Cl6CrPbTl in P312 by r²SCAN+U+rVV10 → avg. Bader vol. (Tl) 32.6 Å3, avg. Bader vol. (Pb) 24.8 Å3, avg. Bader vol. (Cr) 9.2 Å3, avg. Bader vol. (Cl) 31.8 Å3
C15H12N6OPbS2 in P-1 by r²SCAN+rVV10 → B/G ratio 3.00, longitudinal wave speed c_L 3.11 km/s, transverse sound velocity 1.49 km/s, average elastic wave velocity v_m 1.68 km/s, characteristic Debye temperature Θ 221 K, minimum lattice thermal conductivity 0.66 W/m·K